First-principles data

- Sr2HfRuO6 (I4/m, #87): DFT (LDA) magnetic moment per formula unit 1.99 μB